BaSb2O6 (space group Pbam, no. 55) by HISS -> polycrystalline transverse sound velocity 3.679 km/s, Debye temperature from elastic wave velocities 513.0 K
HfCr4Al3 (space group P4/mmm, no. 123) by DFT-r2SCAN -> polycrystalline transverse sound velocity 3.815 km/s, Debye temperature from elastic wave velocities 509.8 K
BaSm2O3 (space group P-3m1, no. 164) by DFT-PBEsol -> polycrystalline transverse sound velocity 2.756 km/s, Debye temperature from elastic wave velocities 357.1 K
LiY2O3H (space group Immm) by DFT-r2SCAN -> polycrystalline transverse sound velocity 4.514 km/s, Debye temperature from elastic wave velocities 682.4 K
WMoRhPt (space group Pmmm, no. 47) by DFT-r2SCAN -> polycrystalline transverse sound velocity 3.197 km/s, Debye temperature from elastic wave velocities 430.3 K
CsRbCa2H6 (space group Fm-3m, no. 225) by HSEsol -> polycrystalline transverse sound velocity 2.782 km/s, Debye temperature from elastic wave velocities 345.5 K